Computed values

At the r2SCAN level, a (111) slab of B2 IrTi (terminated by a half layer of Ir over Ti) shows a tensile surface stress τ averaged over in-plane directions of 1.7 N/m.
According to r²SCAN+rVV10, a neutral F vacancy in MnF2 in Pbcn (24-atom cell) has a M_tot per cell of 1 μ_B and a largest local spin magnetic moment μ_spin of 4.470 μ_B.
According to r2SCAN, AcN4SrTc in #11 has an elastic constant C44 of 18.7 GPa, an elastic constant C55 of 27.2 GPa, an elastic constant C66 of 12.4 GPa, an elastic constant C15 of -23.5 GPa, an elastic constant C25 of -6.7 GPa and an elastic constant C35 of -30.4 GPa.
At the r2SCAN level, SrMg11Au in C2/m shows a per-atom electron population of the occupied Au(5d) states of 9.8 and a barycentre of the filled part of the Au 5d band referenced to the Fermi energy of -4.96 eV.